The (100) facet of zirconium tantalum carbide Zr4TaC4 (No. 87) (film 14.5 angstroms in thickness) was studied in DFT (r2SCAN), where its average nearest-neighbour interatomic distance equals 2.181 Å, its film thickness t from the outermost nuclear positions equals 13.80 Å and its minimum distance between any two atoms equals 2.016 Å.